Computed values

## Co2Si(100)/Sr3P4(010) junction
r2SCAN+rVV10 results
remark: this method failed a lab check: work of separation
separation work: 2.15 J/m2

## MgB2F8 (C2/m), sheet, 2 layers
HSE12s results
calculated bandgap energy: 11.09 eV

## WRb2I2Cl4 (I4/mmm, #139)
r2SCAN+U+rVV10 results
volume per atom: 32.5 Å³ per atom

## UZnKTe3 (P21/m, #11)
r2SCAN+rVV10 results
energy above the ground-state hull: 49 meV per atom
cohesive energy (E_coh): 3.65 eV/atom
ρ_calc: 5.75 g/cm³
spin-orbit-corrected formation energy per atom: -0.938 eV/atom